Compound	Space group	Theory	Result
CuAu-ordered InGaP2	P-4m2, tetragonal	PET-OMat-S (machine-learned potential)	cell volume V 94.24 Å³; number of formula units Z 1
Hf2Ti2N3	C2/m, monoclinic	r²SCAN	volume of the conventional unit cell (14 atoms) 168.1 Å³
ordered Mg0.5Zn0.5Al2O4	F-43m, cubic	GGA-PBE	unit-cell volume (56 atoms) 545.7 Å³; volume per atom 9.744 Å³
Cs2CuNbSe4	Fddd, orthorhombic	r2SCAN+rVV10	volume of the unit cell 2097 Å³; number of atoms in the cell 64
La2OSe2	Cmc21, orthorhombic	HSE	volume of the unit cell 513.3 Å³; number of formula units Z 4
Y5Ru3	P4/ncc, tetragonal	r²SCAN	cell volume V 745.0 Å³; number of formula units Z 4
Ti2In2N	R-3m	PET-OMAD-S (machine-learned potential)	unit cell volume (hexagonal axes, Z = 3) 240.5 Å³; volume per atom 16.03 Å³
PdNi3Ge4	Pm, monoclinic	LDA	cell volume (8 atoms) 108.5 Å³
Zr2TiSe3Te3	Cm, monoclinic	r2SCAN+D3(BJ)	volume of the unit cell (Z = 2) 491.4 Å³
B4P3N	Imm2, orthorhombic	GFN1-xTB (tight binding)	cell volume 224.9 Å³; number of formula units Z 2
AlB3P4	Imm2	PBE+D3(BJ)	unit cell volume (16 atoms) 268.5 Å³
HgZn2Te3	Imm2, orthorhombic	r²SCAN	unit cell volume 368.0 Å³; number of formula units Z 2